Computed values

1. lead zirconium fluoride Pb₃ZrF₁₀ (Cmcm): PBE0 calculated band gap 6.9 eV
2. zinc-blende CdTe, +1.5% biaxial strain in the (001) plane: PET-OMAD-S (machine-learned potential) mean lattice thermal conductivity at 300 K 6.666 W/(m K), lattice thermal conductivity across the c axis at 300 K 6.729 W/(m K), lattice thermal conductivity along the c axis at 300 K 6.541 W/(m K), mean lattice thermal conductivity at 300 K with a single isotope of each element 6.813 W/(m K); vs measured: unstrained CdTe (F-43m): thermal conductivity = 6.2 W/(m K), thermal conductivity = 0.06 W/(cm K) (298 K, approximate value), thermal conductivity = 6.28 W/(m K)
3. BeTe (F-43m), +1% uniaxial strain along [111]: CHGNet 0.3.0+D3(BJ) (machine-learned potential) energy relative to the unstrained cell 0.740 meV/atom, uniaxial stress, positive in tension 0.901 GPa
4. sodium tin iodide Na₂SnI₄ (P-1), gap: HSE06, wavelength: 589, thickness: 500: r2SCAN with independent particles and HSE06's gap, at long wavelengths long-wave refractive index by independent particles 2.19, long-wave birefringence by independent particles 0.172
5. NaInO2 (R-3m): GGA-PBEsol elastic constant C33 144.5 GPa, elastic constant C44 43.57 GPa, Poisson's ratio (Hill average) 0.254, longitudinal speed of sound in a polycrystal 5.580 km/s, transverse speed of sound in a polycrystal 3.206 km/s, elastic Debye temperature 457.3 K
6. cesium gallium rhenium oxide Cs₂GaReO₆ (P-1): r²SCAN density 4.76 g/cm³, cohesive energy 4.85 eV/atom
7. Ge3 S2 Se1 (Pnma): r²SCAN (remark: without LO-TO splitting) highest zone-center phonon 324 cm⁻¹
8. barium magnesium antimonide BaMg₂Sb₂ (P-3m1): r²SCAN calculated band gap 1.2 eV
9. gold indium antimonide AuInSb (P4/nmm): rSCAN (remark: doubtful) density of states within about 0.2 eV of the Fermi level 0.336 states/eV per atom
10. SrCa₂Ag₂ intermetallic (Cmmm): r²SCAN calculated band gap 0.0 eV
11. barium titanium oxide BaTi₂O₅ (C2): r²SCAN density 5.09 g/cm³, energy above competing phases 5 meV/atom, cohesive energy 6.59 eV/atom; vs measured: density = 5.2 g/cm³ (monoclinic, single crystal)
12. Bi2 I1 O4 Y1 (P4/mmm): GGA-PBE formation energy -2.0 eV per atom
13. cesium scandium iodide Cs₃ScI₆ (Fm-3m): r2SCAN+rVV10 highest vibration at Γ, without the longitudinal shift 216 cm⁻¹
14. palladium antimonide Pd₃Sb (P6₃/m): r²SCAN density 11.14 g/cm³, cohesive energy 4.07 eV/atom, states at Fermi level 0.519 per eV per atom
15. strontium tin sulfide Sr₄SnS₅ (Imm2): a calculation of effective masses (r2SCAN on HSE06's structure, without spin-orbit coupling) (remark: or more) electron mass in the heaviest direction 50 mₑ, hole mass in the heaviest direction 50 mₑ
16. As1 Ca2 Cl5 Mn2 (P-3m1): r2SCAN+U+rVV10 formation energy -1.9 eV per atom